Ba2HfGeO6 in P4/mmm by DFT-r2SCAN => unit cell volume (Z = 1) 132.9 Å³, volume per atom 13.29 Å³
Co2Zn2Ge in P-3m1 by TM => unit cell volume 65.69 Å³, number of formula units Z 1